With PBE, we obtain for half-Heusler titanium cobalt antimonide [F$\bar{4}$3m] a volume of the conventional unit cell of 204.5 Å³, a number of atoms in the cell of 12 and a volume per atom of 17.04 Å³.